Calculated properties

r2SCAN+rVV10 gives orthorhombic NbC₂H₆SeCl₅ (Cmc2₁, orthorhombic) a field gradient Vzz (Se) of -37.7 ×10²¹ V/m² and a field gradient's asymmetry (Se) of 0.61. r2SCAN+rVV10 predicts that YCuBi2 (P4/nmm) has a field gradient Vzz (Y) of -1.43 ×10²¹ V/m² and a field gradient's asymmetry (Y) of 0.00. r²SCAN gives tetragonal ScPd₅Ga₂ (I4/mmm, tetragonal) a field gradient Vzz (Sc) of -0.56 ×10²¹ V/m², a field gradient's asymmetry (Sc) of 0.00, a quadrupole coupling size (Sc) of 2.98 MHz, a highest NQR line (Sc) of 0.639 MHz, a field gradient Vzz (Ga) of -3.95 ×10²¹ V/m² and a field gradient's asymmetry (Ga) of 0.00. r2SCAN+rVV10 predicts that orthorhombic CsPbGaSe₃ (Cmcm, orthorhombic) has a field gradient Vzz (Cs) of 4.40 ×10²¹ V/m², a field gradient's asymmetry (Cs) of 0.72, a quadrupole coupling size (Cs) of 0.365 MHz, a highest NQR line (Cs) of 0.074 MHz, a field gradient Vzz (Pb) of 10.8 ×10²¹ V/m² and a field gradient's asymmetry (Pb) of 0.10. r²SCAN predicts that Sc2MnNiGa4 (Amm2) has a field gradient Vzz (Mn) of -1.63 ×10²¹ V/m², a field gradient's asymmetry (Mn) of 0.21, a quadrupole coupling size (Mn) of 13.0 MHz, a highest NQR line (Mn) of 3.87 MHz, a field gradient Vzz (Ni) of 3.33 ×10²¹ V/m² and a field gradient's asymmetry (Ni) of 0.66. r2SCAN+rVV10 gives monoclinic RbInSn₂Cl₆ (C2/c, monoclinic) a field gradient Vzz (Rb) of 2.45 ×10²¹ V/m², a field gradient's asymmetry (Rb) of 0.67, a quadrupole coupling size (Rb) of 7.91 MHz, a highest NQR line (Rb) of 4.24 MHz, a field gradient Vzz (In) of 4.18 ×10²¹ V/m² and a field gradient's asymmetry (In) of 0.37. r²SCAN predicts that orthorhombic Pd₈AgSb₂ (Immm, orthorhombic) has a field gradient Vzz (Ag) of 0.88 ×10²¹ V/m², a field gradient's asymmetry (Ag) of 0.39, a field gradient Vzz (Sb) of 2.17 ×10²¹ V/m², a field gradient's asymmetry (Sb) of 0.79, a quadrupole coupling size (Sb) of 28.5 MHz and a highest NQR line (Sb) of 7.80 MHz. r²SCAN predicts that NaSrScF6 (P-31c) has a field gradient Vzz (Na) of 0.47 ×10²¹ V/m², a field gradient's asymmetry (Na) of 0.00, a quadrupole coupling size (Na) of 1.18 MHz, a highest NQR line (Na) of 0.591 MHz, a field gradient Vzz (Sr) of -0.089 ×10²¹ V/m² and a field gradient's asymmetry (Sr) of 0.00. r²SCAN gives VWAl (Cmcm) a field gradient Vzz (V) of 3.94 ×10²¹ V/m², a field gradient's asymmetry (V) of 0.48, a quadrupole coupling size (V) of 4.95 MHz, a highest NQR line (V) of 1.04 MHz, a field gradient Vzz (W) of 11.7 ×10²¹ V/m² and a field gradient's asymmetry (W) of 0.26. r²SCAN gives monoclinic CuNb₂Te₄ (C2/m, monoclinic) a field gradient Vzz (Cu) of 0.43 ×10²¹ V/m², a field gradient's asymmetry (Cu) of 0.56, a quadrupole coupling size (Cu) of 2.28 MHz, a highest NQR line (Cu) of 1.20 MHz, a field gradient Vzz (Nb) of -3.98 ×10²¹ V/m² and a field gradient's asymmetry (Nb) of 0.41. r2SCAN+rVV10 predicts that monoclinic La₄IrPSe₂ (P2/m, monoclinic) has a field gradient Vzz (P) of -1.64 ×10²¹ V/m² and a field gradient's asymmetry (P) of 0.61. r²SCAN gives Nb2Co3Ir (P63/mmc) a field gradient Vzz (Nb) of -1.11 ×10²¹ V/m², a quadrupole coupling size (Nb) of 8.58 MHz, a highest NQR line (Nb) of 1.39 MHz and a field gradient Vzz (Co) of 2.18 ×10²¹ V/m².